Simulation summary

* KCuHfS3 in Cmcm: DFT-r2SCAN vibrational entropy (50 K) 22.8 J/(mol K), vibrational entropy (100 K) 67.8 J/(mol K), vibrational entropy (200 K) 143.4 J/(mol K), vibrational entropy (298 K) 196.8 J/(mol K), vibrational entropy (600 K) 297.0 J/(mol K), vibrational entropy (1000 K) 372.0 J/(mol K)
* MgHgSe2 in P1: r2SCAN+rVV10 vibrational entropy (50 K) 37.6 J/(mol K), vibrational entropy (100 K) 76.0 J/(mol K), vibrational entropy (200 K) 132.0 J/(mol K), vibrational entropy (298 K) 168.8 J/(mol K), vibrational entropy (600 K) 236.4 J/(mol K), vibrational entropy (1000 K) 287.2 J/(mol K)